Computed values

Within r2SCAN + SOC, C₃H₃O₂Br in Cmc2₁ is found to have a valence-band spin splitting of 5 meV and a spin splitting Δ_CB of 2 meV.

Within r2SCAN + SOC, LiN₃O₄·2H₂O in C2/c is found to have a valence-band spin splitting of 0.00 meV, a valence-band spin-splitting strength α_v of 0.00 eV Å, a spin splitting Δ_CB of 0.00 meV and a spin-splitting coefficient α_CB of 0.00 eV Å.